{"formula": "CaSeO4 (calcium selenate)", "sg": "I-4", "xc": "r2SCAN", "unit cell volume [Å³]": 308.7, "number of formula units Z": 2}
{"formula": "PdSeTe", "sg": "P3m1", "xc": "PBEsol", "volume of the unit cell [Å³]": 64.21, "number of atoms in the cell": 3, "volume per atom [Å³]": 21.40}
{"formula": "ThCr2Si2-type Co2LaSi2", "sg": "I4/mmm", "xc": "HISS", "unit cell volume (10 atoms) [Å³]": 156.3}
{"formula": "CsMg2NaP2", "sg": "P4mm", "xc": "PET-OMat-S (machine-learned potential)", "cell volume [Å³]": 165.8, "number of formula units Z": 1}
{"formula": "CdSnN2 (cadmium tin nitride)", "sg": "I-42d", "xc": "r2SCAN", "cell volume V (Z = 4) [Å³]": 251.1}
{"formula": "Ca2CuSi", "sg": "Amm2", "xc": "rev-vdW-DF2", "unit cell volume [Å³]": 192.1, "number of atoms in the cell": 8}
{"formula": "Ba2O12Pd2SeTe", "sg": "C2", "xc": "HSE06", "unit-cell volume [Å³]": 526.2, "number of atoms in the cell": 36, "volume per atom [Å³]": 14.62}
{"formula": "CsCl-type RuSi", "sg": "Pm-3m", "xc": "PET-OMat-S (machine-learned potential)", "volume of the conventional unit cell (Z = 1) [Å³]": 25.31}
{"formula": "Sc2ZrNi4Ge4", "sg": "Immm", "xc": "r2SCAN", "volume of the conventional unit cell [Å³]": 327.6, "number of formula units Z": 2, "volume per atom [Å³]": 14.89}
{"formula": "MgO6Sc2Si", "sg": "R-3", "xc": "PBEsol", "volume of the unit cell (hexagonal axes, Z = 3) [Å³]": 295.6}
{"formula": "CuPd3", "sg": "P63/mmc", "xc": "EAM (force field)", "conventional cell volume (Z = 2) [Å³]": 113.5}
{"formula": "AgCa4N2Sn", "sg": "Amm2", "xc": "PBEsol", "conventional cell volume (Z = 2) [Å³]": 330.6}
{"formula": "F6GaInKNa", "sg": "F-43m", "xc": "r2SCAN", "cell volume [Å³]": 573.7, "number of formula units Z": 4, "volume per atom [Å³]": 14.34}
{"formula": "ZrGeO4 (zirconium germanate)", "sg": "Cmmm", "xc": "PBE", "unit-cell volume (Z = 2) [Å³]": 137.6}
{"formula": "TiCoPtZn", "sg": "F-43m", "xc": "PET-OMat-S (machine-learned potential)", "remark": "not the ground state", "unit-cell volume (Z = 4) [Å³]": 223.0, "volume per atom [Å³]": 13.94}
{"formula": "Sc4RuCo2Zn", "sg": "R-3m", "xc": "HSEsol", "unit cell volume (hexagonal axes) [Å³]": 375.1, "number of atoms in the cell": 24, "volume per atom [Å³]": 15.63}
{"formula": "Ta3NbO10", "sg": "Pm", "xc": "LDA", "volume of the conventional unit cell [Å³]": 232.8, "number of formula units Z": 1, "volume per atom [Å³]": 16.63}
{"formula": "orthorhombic NiGe", "sg": "Pnma", "xc": "optB86b-vdW", "volume of the conventional unit cell [Å³]": 108.9, "number of atoms in the cell": 8}
{"formula": "Ba4FeO5", "sg": "Pmmm", "xc": "HSE06", "unit cell volume (20 atoms) [Å³]": 379.6}
{"formula": "AsCa2Pd", "sg": "Fm-3m", "xc": "r2SCAN", "unit-cell volume (16 atoms) [Å³]": 353.4}
{"formula": "F11RbTc2", "sg": "Ibam", "xc": "r2SCAN", "unit cell volume (Z = 4) [Å³]": 1003, "volume per atom [Å³]": 17.91}
{"formula": "GaIn2N4Sc", "sg": "R3m", "xc": "PBEsol", "unit cell volume (hexagonal axes) [Å³]": 274.5, "number of atoms in the cell": 24}
{"formula": "Al2O6SrTi", "sg": "R32", "xc": "MACE-MPA-0 (machine-learned potential)", "unit-cell volume (hexagonal axes, Z = 3) [Å³]": 312.1}
{"formula": "CoCuPd2Sn4", "sg": "P3m1", "xc": "PET-OMat-S (machine-learned potential)", "volume of the unit cell (Z = 1) [Å³]": 155.3}
{"formula": "CuZr2", "sg": "C2/m", "xc": "PET-OMAD-S (machine-learned potential)", "volume of the conventional unit cell (Z = 4) [Å³]": 225.0}
{"formula": "CdBr2 (cadmium bromide)", "sg": "P3m1", "xc": "r2SCAN+rVV10", "unit cell volume (Z = 3) [Å³]": 258.6, "volume per atom [Å³]": 28.73}
{"formula": "Ca3Tl5", "sg": "Cmcm", "xc": "r2SCAN+rVV10", "unit cell volume [Å³]": 892.5, "number of atoms in the cell": 32, "volume per atom [Å³]": 27.89}
{"formula": "AuBaIn2", "sg": "Cmcm", "xc": "PBE", "volume of the conventional unit cell (16 atoms) [Å³]": 469.6, "volume per atom [Å³]": 29.35}
{"formula": "B11 TiAg", "sg": "P4/nmm", "xc": "PBE", "unit-cell volume (4 atoms) [Å³]": 70.01}
{"formula": "Bi3InSeTe5", "sg": "Cm", "xc": "PET-OMAD-S (machine-learned potential)", "unit cell volume (Z = 2) [Å³]": 632.6}
{"formula": "Ca2GeMg2Si", "sg": "Pmn21", "xc": "MACE-MPA-0 (machine-learned potential)", "unit cell volume [Å³]": 277.2, "number of formula units Z": 2}
{"formula": "BiCuTe2", "sg": "Pnma", "xc": "r2SCAN+rVV10", "unit cell volume [Å³]": 474.7, "number of formula units Z": 4, "volume per atom [Å³]": 29.67}